Calculations on LiAsN2 in I-42d (start: r²SCAN) with GW (G0W0@r2SCAN) yield a calculated band gap of 5.52 eV.